Simulation summary

formula  symmetry  functional  V/N [A^3/atom]
KBaVF6  P3m1  r2SCAN+U  14.3